At the r²SCAN+U level, Zn3MnO4 (Pmn21) shows a μ<sub>0M</sub> of 0.60 T.
According to DFT-r2SCAN, Pu<sub>3</sub>NaK<sub>4</sub>O<sub>12</sub> (Im-3m) has a μ<sub>0M</sub> of 0.11 T.
At the r²SCAN+U level, Mn<sub>2</sub>CoSr<sub>3</sub>O<sub>9</sub> (C2/m) shows a μ<sub>0M</sub> of 0.75 T and a spin polarization ratio at the Fermi level of -100 %.
According to r²SCAN+rVV10, Cr<sub>2</sub>Tl<sub>3</sub>SbSe<sub>6</sub> (C2/m) has a μ<sub>0M</sub> of 0.24 T and a spin polarization ratio at the Fermi level of 100 %.
According to DFT-r2SCAN, TaNbCo4 (F-43m) has a μ<sub>0M</sub> of 0.97 T and a spin polarization ratio at the Fermi level of 11 %.
According to r²SCAN+U, NiMn2O4 (Imma) has a μ<sub>0M</sub> of 0.94 T. Experiment gives NiMn2O4 (Fd-3m) a saturation moment per atom of 0.0943 μB (cation distribution parameter y = 0.80).
According to DFT-r2SCAN, Cu<sub>2</sub>CoZr<sub>3</sub> (Cmmm) has a μ<sub>0M</sub> of 0.041 T and a spin polarization ratio at the Fermi level of -24 %.
According to r²SCAN+rVV10, EuKPS<sub>4</sub> (Pnma) has a μ<sub>0M</sub> of 0.46 T.